Within r2SCAN+SOC, FNb5O12 (No. 51) is found to have a VB spin splitting of 0.00 meV, a valence-band spin-splitting strength α_v of 0.00 eV Å, a conduction band spin-splitting energy of 0.00 meV and a linear spin-splitting coefficient of the conduction band of 0.00 eV Å. IInLi2O6 (No. 146) was studied in r2SCAN+SOC, where its VB spin splitting equals 0.00 meV and its conduction band spin-splitting energy equals 0.00 meV. NaLi3Pa4O12 (Im-3) was studied in r2SCAN+SOC, where its VB spin splitting equals 0.00 meV, its valence-band spin-splitting strength α_v equals 0.00 eV Å, its conduction band spin-splitting energy equals 0.00 meV and its linear spin-splitting coefficient of the conduction band equals 0.00 eV Å. Within r2SCAN+SOC, C10H22N4S2 (No. 14) is found to have a VB spin splitting of 0.00 meV, a valence-band spin-splitting strength α_v of 0.00 eV Å, a conduction band spin-splitting energy of 0.00 meV and a linear spin-splitting coefficient of the conduction band of 0.00 eV Å. zinc beryllium oxide (Zn3BeO4) (No. 121) was studied in r2SCAN+SOC, where its VB spin splitting equals 0.00 meV and its conduction band spin-splitting energy equals 0.00 meV. wurtzite-stannite CdCu2GeSe4 was studied in r2SCAN+SOC, where its VB spin splitting equals 0.00 meV, its valence-band spin-splitting strength α_v equals 0.25 eV Å, its conduction band spin-splitting energy equals 0.00 meV and its linear spin-splitting coefficient of the conduction band equals 0.30 eV Å. barium thorium titanium sulfide (Ba2ThTiS6) (No. 12) was studied in r2SCAN+SOC, where its VB spin splitting equals 0.00 meV, its valence-band spin-splitting strength α_v equals 0.00 eV Å, its conduction band spin-splitting energy equals 0.00 meV and its linear spin-splitting coefficient of the conduction band equals 0.00 eV Å. Na2ReN3 (Cmc21) was studied in r2SCAN+SOC, where its VB spin splitting equals 2 meV, its conduction band spin-splitting energy equals 120 meV and its linear spin-splitting coefficient of the conduction band equals 0.48 eV Å. Within r2SCAN+SOC, rubidium sodium zinc oxide (RbNaZn3O4) (No. 8) is found to have a VB spin splitting of 0.00 meV and a conduction band spin-splitting energy of 0.00 meV. Within r2SCAN+SOC, Sr2OTe (P4/nmm) is found to have a VB spin splitting of 0.00 meV, a valence-band spin-splitting strength α_v of 0.00 eV Å, a conduction band spin-splitting energy of 0.00 meV and a linear spin-splitting coefficient of the conduction band of 0.00 eV Å. BaCu2SSe3Si (No. 1) was studied in r2SCAN+SOC, where its VB spin splitting equals 1 meV, its valence-band spin-splitting strength α_v equals 0.08 eV Å, its conduction band spin-splitting energy equals 0.00 meV and its linear spin-splitting coefficient of the conduction band equals 0.06 eV Å. C10H12N2O3S (No. 2) was studied in r2SCAN+SOC, where its VB spin splitting equals 0.00 meV, its valence-band spin-splitting strength α_v equals 0.00 eV Å, its conduction band spin-splitting energy equals 0.00 meV and its linear spin-splitting coefficient of the conduction band equals 0.00 eV Å. Within r2SCAN+SOC, lithium strontium tin selenide (Li2SrSnSe4) (No. 121) is found to have a VB spin splitting of 0.00 meV, a valence-band spin-splitting strength α_v of 0.11 eV Å and a conduction band spin-splitting energy of 0.00 meV. Within r2SCAN+SOC, CaAl2GeO6 (R-3) is found to have a VB spin splitting of 0.00 meV, a valence-band spin-splitting strength α_v of 0.00 eV Å, a conduction band spin-splitting energy of 0.00 meV and a linear spin-splitting coefficient of the conduction band of 0.00 eV Å. IO8PaS2 (No. 164) was studied in r2SCAN+SOC, where its VB spin splitting equals 0.00 meV, its valence-band spin-splitting strength α_v equals 0.00 eV Å, its conduction band spin-splitting energy equals 0.00 meV and its linear spin-splitting coefficient of the conduction band equals 0.00 eV Å. Within r2SCAN+SOC, strontium lanthanum scandium oxide (SrLaScO4) (No. 107) is found to have a VB spin splitting of 32 meV and a conduction band spin-splitting energy of 0.00 meV. C4H12GaNO (No. 14) was studied in r2SCAN+SOC, where its VB spin splitting equals 0.00 meV, its valence-band spin-splitting strength α_v equals 0.00 eV Å, its conduction band spin-splitting energy equals 0.00 meV and its linear spin-splitting coefficient of the conduction band equals 0.00 eV Å.